Computed values

According to DFT-PBEsol, MnCoAl2 (space group P4/mmm) has a net moment of 1.53 μB/formula unit.